Simulation summary

| Compound | Space group | Method | Refractive index in HSE06 | Birefringence in HSE06 |
|---|---|---|---|---|
| Ag2RuCO2F6 | P-1 | HSE06, on the structure from r2SCAN, of the electrons alone, at long wavelengths | 1.526 | 0.200 |